Computed values

[GGA-PBE] CrTa2N3 (space group Immm) (remark: another spin order may be lower): net moment per formula unit = 2.69 μB
[r²SCAN+rVV10] FeCsF3 (space group C2/m): net moment per formula unit = 2.0 μB
[BEEF-vdW] Ni4PdMn (space group P-1) (remark: another spin order may be lower): net moment per formula unit = 6.20 μB
[r²SCAN] BiFePbSrO6 (space group F-43m) (remark: not the ground state; doubtful: the run may have ended in a false, metastable or unconverged electronic or spin state): net moment per formula unit = 3.08 μB
[r²SCAN] HfMo3O6 (space group R-3): net moment per formula unit = 0.00 μB
[r²SCAN] PaNdN2Se (space group P2/m) (remark: 4f moments left out): net moment per formula unit = 0.00 μB
[HSE06+D3] Bi2NiMgY (space group R3m): net moment per formula unit = 0.00 μB
[rev-vdW-DF2] 2H-tungsten disulphide: net moment per formula unit = 0.00 μB
[r²SCAN] NiCu (space group Pm-3m): net moment per formula unit = 0.24 μB
[r²SCAN] Al3NbB8 (space group P6/mmm): net moment per formula unit = 0.00 μB
[r²SCAN+rVV10] Sn2MnTl3Se6 (space group C2/m): net moment per formula unit = 0.00 μB
[r²SCAN+rVV10] WHg3O6 (space group P-1): net moment per formula unit = 0.00 μB
[GGA-PBEsol] ZnCuO2 (space group P3m1): net moment per formula unit = 0.15 μB
[r²SCAN] InTe5 (space group P-1): net moment per formula unit = 0.00 μB
[r²SCAN+rVV10] Cu5K2P3 (space group R3m): net moment per formula unit = 0.00 μB
[PBE+U] V6Mo2FeO18 (space group C2) (remark: another spin order may be lower): net moment per formula unit = 11.99 μB
[r²SCAN] Pd12Sc3Pa (space group Im-3m): net moment per formula unit = 0.00 μB
[DFT-LDA] antiperovskite SnCo3C (space group Pm-3m): net moment per formula unit = 0.88 μB
[PBE+U] PtB2CrO6 (space group R-3): net moment per formula unit = 0.00 μB
[HSE] Be2As2O7 (space group Pmn21): net moment per formula unit = 0.00 μB
[r²SCAN] Ga2InV3O9 (space group P21) (remark: another spin order may be lower): net moment per formula unit = 6.0 μB
[r²SCAN] Pd2CeLiP2 (space group P-3m1): net moment per formula unit = 0.00 μB
[r²SCAN] Ir3Al2Si4 (space group C2/m): net moment per formula unit = 0.00 μB
[HSE] CrInBF6 (space group P1): net moment per formula unit = 4.00 μB
[r²SCAN] RhSnIrO6 (space group P42nm): net moment per formula unit = 0.00 μB
[r²SCAN+D4] disulfane (H2S2) (space group P21): net moment per formula unit = 0.00 μB
[r²SCAN] cesium hexachlororuthenate (Cs2RuCl6) (space group Fm-3m) (remark: other calculations of this phase find no net moment): net moment per formula unit = 2.00 μB
[r²SCAN] RuCaSi (space group P4/nmm): net moment per formula unit = 0.00 μB
[r²SCAN] Co2TaMg (space group Fm-3m): net moment per formula unit = 0.00 μB
[r²SCAN] NbOF (space group R-3): net moment per formula unit = 0.00 μB
[r²SCAN] Cu5SrBaO8 (space group Pmmm): net moment per formula unit = 0.00 μB
[r²SCAN] thortveitite-type yttrium pyrosilicate: net moment per formula unit = 0.00 μB